DFT results

## chromium(III) fluoride (C2/m, #12)
r2SCAN+U+rVV10 shifted to the HSE06 gap results
refractive index n for 589 nm light polarised normal to (001): 1.52
index of refraction for a-polarized light (589 nm): 1.60
index of refraction along b at a wavelength of 589 nm: 1.61
expt.: CrF3 (R-3c): refractive index = 1.568 (at 589 nm, in the basal plane)

## Rb3As (P63/mmc)
r2SCAN+rVV10 shifted to the HSE06 gap results
refractive index at 589 nm (E ⊥ c): 1.82
refractive index for 589 nm light polarised parallel to the c-axis: 2.93

## Au2 Ba2 H6 Hg1 (C2/m, #12)
r2SCAN shifted to the HSE06 gap results
index of refraction along b at a wavelength of 589 nm: 2.91
refractive index (589 nm, nearly ⊥ ab plane): 3.07
principal refractive index at 589 nm (9° from a): 4.42

## Cu1 H6 Na2 Rh1 (P-3m1, #164)
r2SCAN shifted to the HSE06 gap results
refractive index at 589 nm (E ⊥ c): 2.01
refractive index for 589 nm light polarised parallel to the c-axis: 2.83